Simulation summary

Calculations on Sc3S2 (R-3m) with r²SCAN yield a magnetic moment per atom of 0.17 μ_B/atom. With r2SCAN+U, we obtain for Mn3Sb(PO4)4 (Pm) a magnetic moment per atom of 0.00 μ_B/atom. With r²SCAN, we obtain for AlNbNi₂ (P6₃/mmc, No. 194) a magnetic moment per atom of 0.04 μ_B/atom. With HSE06, we obtain for Cu₂EuBaSe₂F₂ (P4mm, No. 99) (+2% equibiaxial strain in (001)) a magnetic moment per atom of 0.88 μ_B/atom. Calculations on Rh₂CaBa₃O₉ (P3̄m1, No. 164) with r²SCAN yield a magnetic moment per atom of 0.27 μ_B/atom. Calculations on monoclinic Dy₂O₃ (C2/m, No. 12) with r²SCAN (remark: 4f moments left out) yield a magnetic moment per atom of 0.00 μ_B/atom. Calculations on SnGaY₂ (P2₁/m, No. 11) with PBEsol yield a magnetic moment per atom of 0.00 μ_B/atom. Calculations on 1T-VSe₂ with r2SCAN+rVV10 (remark: the magnetic order is undecided) yield a magnetic moment per atom of 0.36 μ_B/atom.